| formula | symmetry | method | span between the two doping limits [eV] |
|---|---|---|---|
| ZnCdSi2As4 | I-4 | derived from HSE06, and from the study of doping limits (r2SCAN, against HSE06's band edges) | 1.38 |